{"formula": "PbSiP2", "sg": "I-42d, #122", "xc": "r²SCAN", "conventional cell volume [Å³]": 362.3, "number of atoms in the cell": 16}
{"formula": "Hf3Co3GeSi2", "sg": "P-6, #174", "xc": "PET-OMat-S (machine-learned potential)", "unit cell volume [Å³]": 132.4, "number of atoms in the cell": 9, "volume per atom [Å³]": 14.71}
{"formula": "Ti3Pb", "sg": "Cmcm", "xc": "r²SCAN", "unit cell volume (Z = 4) [Å³]": 294.1, "volume per atom [Å³]": 18.38}
{"formula": "sodium bismuthate", "sg": "R-3c, #167", "xc": "SevenNet-l3i5+D3(BJ) (machine-learned potential)", "unit cell volume (hexagonal axes) [Å³]": 407.2, "number of atoms in the cell": 30, "volume per atom [Å³]": 13.57}
{"formula": "Hg5Se", "sg": "C2/m, #12", "xc": "r²SCAN+rVV10", "cell volume [Å³]": 301.8, "number of formula units Z": 2, "volume per atom [Å³]": 25.15}
{"formula": "silicon carbide", "sg": "P3m1, #156", "xc": "GGA-PBE", "unit cell volume [Å³]": 64.94, "number of atoms in the cell": 6}
{"formula": "ScAg2Ga", "sg": "F-43m, #216", "xc": "r²SCAN", "unit cell volume [Å³]": 283.0, "number of formula units Z": 4, "volume per atom [Å³]": 17.69}
{"formula": "PuHfF6", "sg": "Fm-3m", "xc": "r²SCAN", "cell volume V [Å³]": 709.1, "number of formula units Z": 4, "volume per atom [Å³]": 22.16}
{"formula": "Rb2AuBi", "sg": "Cmcm, #63", "xc": "LDA", "unit cell volume [Å³]": 559.5, "number of atoms in the cell": 16}
{"formula": "AgFe2SbTe4", "sg": "Fmm2", "xc": "r²SCAN", "remark": "not the ground state", "unit-cell volume (32 atoms) [Å³]": 1023}
{"formula": "La5Ga2Bi", "sg": "I4/mcm, #140", "xc": "r²SCAN", "unit cell volume [Å³]": 1019, "number of atoms in the cell": 32}
{"formula": "Fe-1212 (Sr2YCu2FeO7)", "sg": "Ima2, #46", "xc": "r²SCAN+U", "cell volume [Å³]": 676.5, "number of formula units Z": 4}
{"formula": "TaSi2C3", "sg": "P3m1", "xc": "GGA-PBEsol", "volume of the conventional unit cell [Å³]": 139.0, "number of formula units Z": 2}
{"formula": "cadmium silicon phosphide", "sg": "Pca21, #29", "xc": "HSEsol", "conventional cell volume [Å³]": 664.6, "number of atoms in the cell": 32}
{"formula": "Zr3TaSe8", "sg": "R-3m, #166", "xc": "rVV10", "unit-cell volume (hexagonal axes, 36 atoms) [Å³]": 925.0}
{"formula": "PtNi4", "sg": "I4/m, #87", "xc": "r²SCAN", "unit-cell volume [Å³]": 116.1, "number of atoms in the cell": 10}